compound; space group; theory; Im ε_inter at ħω = 3 eV; Im ε_inter at ħω = 5 eV
hexagonal La₃RhIn₃Ge₂; P6̄2m, #189; DFT-r2SCAN; 20; 6.8